Computed values

At the r²SCAN+rVV10 level, GaCrSe₃ (space group #159) shows a cell volume V (Z = 14) of 1618 Å³ and a volume per atom of 23.12 Å³.
According to r²SCAN+rVV10, C₂SO₄F₄ (space group #14) has a cell volume V (44 atoms) of 561.4 Å³.
According to r2SCAN, In₃Ga₄Ge₂ (space group #189) has a cell volume V (9 atoms) of 191.2 Å³.
According to r2SCAN, Hf₄GaC₂ (space group #63) has a cell volume V (Z = 4) of 439.3 Å³.
At the HSE06 level, HfZrMo₂O₁₀ (space group #2) shows a cell volume V of 242.6 Å³ and a number of atoms in the cell of 14.
According to r2SCAN, lithium metagermanate (Li₂GeO₃) (space group #15) has a cell volume V of 195.1 Å³, a number of formula units Z of 4 and a volume per atom of 8.130 Å³.
At the r²SCAN+rVV10 level, Cs4TeBrCl (space group I4mm) shows a cell volume V (14 atoms) of 642.2 Å³.
At the PBE level, Al2MnNi (space group P4/mmm) shows a cell volume V of 50.37 Å³, a number of formula units Z of 1 and a volume per atom of 12.59 Å³.
According to PBEsol, LiCuIn4AsPS4 (space group Pmn21) has a cell volume V (24 atoms) of 555.8 Å³.
At the HSE06 level, AgCd₂InS₄ (space group #121) shows a cell volume V of 402.6 Å³ and a number of atoms in the cell of 16.
According to PBE, Ga₃B₂P₅ (space group #160) has a cell volume V (hexagonal axes, 30 atoms) of 511.9 Å³.
At the PBE level, yttrium monoaluminate (YAlO₃) (space group #167) shows a cell volume V (hexagonal axes, 30 atoms) of 310.8 Å³.
According to r²SCAN+rVV10, Mo2PtS6 (space group C2/m) has a cell volume V of 334.2 Å³ and a number of atoms in the cell of 18.
According to r2SCAN, BaSrGa₄ (space group #191) has a cell volume V of 163.5 Å³, a number of formula units Z of 1 and a volume per atom of 27.25 Å³.
According to PET-MAD-S 1.6 (machine-learned potential), magnesium hexafluorogermanate (MgGeF₆) (space group #163) has a cell volume V (Z = 2) of 180.4 Å³ and a volume per atom of 11.27 Å³.
At the HSE06 level, Ti₃MoC₄ (space group #166) shows a cell volume V (hexagonal axes) of 239.2 Å³ and a number of atoms in the cell of 24.